Computed values

We ran DFT-r2SCAN on GaTa<sub>2</sub>V<sub>2</sub>Se<sub>8</sub> [No. 44] and found that its Curie Weiss temperature is -442 K.
We ran DFT-r2SCAN on orthorhombic Mo<sub>2</sub>NiB<sub>2</sub> and found that its interband ε2 (0.5 eV) is 74, its interband ε2 (0.75 eV) is 53, its interband ε2 (1 eV) is 41, its interband ε2 (1.25 eV) is 34, its interband ε2 (1.5 eV) is 28 and its interband ε2 (2 eV) is 27.
We ran r²SCAN+rVV10 on Zn<sub>6</sub>As<sub>3</sub>Br<sub>2</sub>Cl(110) [No. 24] and found that its surface energy is 0.47 J/m2.
We ran Stillinger-Weber (force field) on Hg<sub>2</sub>ZnSeTe<sub>2</sub> [No. 44] (at 4.5 GPa) and found that its volume is 27.5 Å³/atom.
When TaSe<sub>3</sub> [No. 11] is calculated with r²SCAN + SOC (remark: The undoped crystal's own electrons and holes change the coefficient by 10 μV/K or more up to 10²⁰ per cm³ at 300 K, up to 10²¹ at 600 K and up to 10²¹ at 900 K, and the second set's often at heavier doping and lower temperature too. Those values hang on the overlap, and on giving electrons and holes the same relaxation time. r2SCAN can close a real gap. HSE06 gives these bands no gap), the undoped Seebeck coefficient (best conducting, 300 K) is 22 μV/K, the undoped Seebeck coefficient (best conducting, 600 K) is 9 μV/K, the undoped Seebeck coefficient (best conducting, 900 K) is -3 μV/K, the undoped Seebeck coefficient (second, 300 K) is 38 μV/K, the undoped Seebeck coefficient (second, 600 K) is 65 μV/K and the undoped Seebeck coefficient (second, 900 K) is 65 μV/K.
We ran HSE06 + SOC on electrons in RbScO<sub>2</sub> [No. 166] and found that its Seebeck coefficient at 900 K (doping 1e+18 per cm³) is -676 μV/K, its Seebeck coefficient at 900 K (doping 1e+19 per cm³) is -478 μV/K, its Seebeck coefficient at 900 K (doping 1e+20 per cm³) is -283 μV/K and its Seebeck coefficient at 900 K (doping 1e+21 per cm³) is -113 μV/K.
When F<sub>O</sub> in In<sub>2</sub>MoO<sub>6</sub> [No. 136] (site 4f at 0.28 0.28 0) is calculated with DFT-HSE06 (remark: further charges may be stable), the transition level above valence band (+1/0) is 2.30 eV and the transition level below conduction band (+1/0) is 0.02 eV.
We ran r²SCAN+U on SrCo<sub>2</sub>(PO<sub>4</sub>)<sub>2</sub>(1-11) [No. 2] (O termination above Co) and found that its empty surface states below conduction bottom is 0.70 eV and its tensile surface stress averaged over directions is 0.0 N/m.